Calculated properties

Y₂Au₄In₃ (P-3m1, No. 164) by r²SCAN -> real dielectric function ε_1(633 nm) -19, imaginary part of the dielectric function at 633 nm 18
MgTi₂O₅ (magnesium dititanate) (Cmcm, No. 63) by r²SCAN -> elastic stiffness C44 26.4 GPa, elastic stiffness C55 93.9 GPa, elastic stiffness C66 14.4 GPa
ZrNi₂P₂ (P-3m1, No. 164) by PBEsol -> lowest zone-centre optic mode frequency (negative when imaginary) 149.0 cm⁻¹
MnRh₂Ga (Fm-3m, No. 225), -0.75% uniaxial strain parallel to [001] by MACE-MPA-0 (machine-learned potential) -> volume per atom 14.0 Å3/atom
AgVP2S6 (P2/c) by r2SCAN+rVV10 -> electric field gradient V_zz at Ag 3.85 ×10²¹ V/m², asymmetry parameter of the electric field gradient at Ag 0.13, electric field gradient V_zz at V -5.70 ×10²¹ V/m², asymmetry parameter of the electric field gradient at V 0.40, V quadrupolar coupling constant C_Q (absolute value) 7.16 MHz, highest zero-field quadrupole resonance frequency of the V nuclei 1.51 MHz
Ni4Ge3Si (P21/m) by PBEsol -> Drude plasma frequency 5.0 eV, r.m.s. band velocity at the Fermi level 0.67 ×10⁶ m/s, spin-summed Fermi-level DOS 0.27 per eV per atom, electron-phonon interaction constant λ_el-ph 0.21, λ_tr 0.25, λ_tr-weighted median phonon energy 18 meV
ScTi₂ (Cmcm, No. 63) by r²SCAN -> occupation n_3d per Sc atom 1.9, barycentre of the filled part of the Sc 3d band referenced to the Fermi energy -1.20 eV, occupation n_3d per Ti atom 2.9, barycentre of the filled part of the Ti 3d band referenced to the Fermi energy -1.17 eV
CsMg2Zn2P3 (Pmmm) by r²SCAN -> DOS effective mass m_d* of the conduction band 0.37 m₀, CB effective density of states at 300 K 5.7e+18 cm⁻³, energy separation to the next conduction band 0.30 eV, effective mass (holes) 0.92 m₀, m_dh* 1.7 m₀, effective density of states at the valence band edge at 300 K 5.5e+19 cm⁻³
ordered MoTe₁.₅Se₀.₅ (Pm, No. 6) by r2SCAN+rVV10 -> shear elastic modulus 21.6 GPa, tensile modulus 54.6 GPa, Poisson ratio 0.27, density ρ 7.18 g/cc, bulk modulus (K) 25.9 GPa, A_U 5.9
Fe₂Ir (Cmcm, No. 63) by SevenNet-0 (machine-learned potential) (remark: not the ground state) -> volume per atom 12.2 Å3/atom
PbHfO₃ (lead hafnate) (Pbam, No. 55) by r2SCAN+D4 -> formation energy -2.81 eV atom⁻¹
Ca₂Au₃Ga₂ (C2/m, No. 12) by r²SCAN -> occupation n_5d per Au atom 9.7, barycentre of the filled part of the Au 5d band referenced to the Fermi energy -4.95 eV, occupation n_4s per Ga atom 1.5, barycentre of the filled part of the Ga 4s band referenced to the Fermi energy -6.34 eV, occupation n_4p per Ga atom 2.8, barycentre of the filled part of the Ga 4p band referenced to the Fermi energy -2.86 eV